We ran r²SCAN+U on Li4Ni3Ti3Sb2O16 (C2) and found that its cell volume (56 atoms) is 607.0 Å³ and its volume per atom is 10.84 Å³.
We ran PBEsol on MnAu9Co2 (P4/mmm) and found that its cell volume V is 190.5 Å³ and its number of atoms in the cell is 12.
When MgSiSb2 (Pna21) is calculated with PBE+D3(BJ), the unit cell volume (Z = 4) is 483.0 Å³.
When BaSrSeTe (R3m) is calculated with PBEsol, the cell volume V (hexagonal axes, 12 atoms) is 426.6 Å³ and the volume per atom is 35.55 Å³.
When Mg2ZrAu4Ge (P4/mmm) is calculated with SevenNet-0 (machine-learned potential), the conventional cell volume (Z = 1) is 150.2 Å³.
We ran r²SCAN on kagome Fe3Sn2 and found that its unit-cell volume (hexagonal axes) is 492.6 Å³, its number of formula units Z is 6 and its volume per atom is 16.42 Å³.
When Fe2ZnGa4 (I4/mmm) is calculated with r²SCAN, the unit-cell volume (Z = 2) is 206.6 Å³.
When Sc2RuNi (Fm-3m) is calculated with PBEsol, the volume of the unit cell is 248.0 Å³, the number of atoms in the cell is 16 and the volume per atom is 15.50 Å³.
We ran r²SCAN on LaAl(PO4)2 (P-3) and found that its volume of the unit cell is 139.1 Å³, its number of formula units Z is 1 and its volume per atom is 11.59 Å³.
When rock-salt ThC (Fm-3m) is calculated with r²SCAN, the conventional cell volume (8 atoms) is 154.3 Å³.
When HfAuGa (P-62m) is calculated with HSE06, the cell volume V (Z = 3) is 163.5 Å³.
When K4AuBi (C2/c) is calculated with r²SCAN, the unit cell volume (24 atoms) is 968.4 Å³.
When HfZrTiGeO8 (I-4) is calculated with PET-OMAD-S (machine-learned potential), the cell volume is 250.0 Å³ and the number of atoms in the cell is 24.
When C12H8AuN5O3 (C2) is calculated with r²SCAN+D3(BJ), the conventional cell volume (Z = 2) is 652.9 Å³.
We ran SevenNet-l3i5 (machine-learned potential) on WCo4Al3 (I4/mmm) and found that its unit cell volume is 199.2 Å³ and its number of formula units Z is 2.
We ran r²SCAN on TaAg3 (Fm-3m) and found that its cell volume V (Z = 4) is 272.9 Å³.
When Rb3KMg2Sn2 (Pm) is calculated with r²SCAN, the unit cell volume is 338.6 Å³ and the number of formula units Z is 1.
We ran r²SCAN on CsLaIr4Si4 (P4/nmm) and found that its unit cell volume (20 atoms) is 421.6 Å³.
We ran r²SCAN on Mn13Ge2 (C2/m) and found that its cell volume V is 428.7 Å³ and its number of atoms in the cell is 30.
We ran GFN1-xTB (tight binding) on fluorite TiO2 (Fm-3m) and found that its cell volume V (12 atoms) is 108.6 Å³.
We ran r²SCAN on HfSiO4 (I41/amd) and found that its unit-cell volume (Z = 4) is 256.4 Å³.
We ran PBEsol on CaGa4 (C2/m) and found that its cell volume V is 195.8 Å³ and its number of atoms in the cell is 10.
When C22H15NOS (P-1) is calculated with r²SCAN+rVV10, the conventional cell volume is 775.2 Å³ and the number of atoms in the cell is 80.
When YInN2 (Pna21) is calculated with r²SCAN, the unit cell volume is 267.0 Å³ and the number of formula units Z is 4.
When Li3WO3F3 (R3) is calculated with LDA, the cell volume V (hexagonal axes, Z = 3) is 293.9 Å³.
We ran WC on Al5GaN6 (P31m) and found that its cell volume V is 128.6 Å³, its number of atoms in the cell is 12 and its volume per atom is 10.72 Å³.
We ran PBEsol on ordered TiSi0.25Ge0.75 (Pmm2) and found that its cell volume is 137.1 Å³, its number of atoms in the cell is 8 and its volume per atom is 17.14 Å³.
We ran r²SCAN on AlPbO3 (P-31m) and found that its unit-cell volume (10 atoms) is 149.3 Å³.
When Nd14Ti15O39S12 (Pmm2) is calculated with r²SCAN, the volume of the conventional unit cell is 1222 Å³, the number of formula units Z is 1 and the volume per atom is 15.27 Å³.
When Ti2AlC MAX phase (P63/mmc) is calculated with PBEsol, the cell volume (Z = 2) is 109.0 Å³ and the volume per atom is 13.63 Å³.
When zincite (ZnO) is calculated with rigid-ion Morse (force field), the cell volume V (Z = 2) is 46.52 Å³.
When antifluorite Na2Se (Fm-3m) is calculated with PET-OMAD-S (machine-learned potential), the volume of the unit cell is 312.0 Å³ and the number of formula units Z is 4.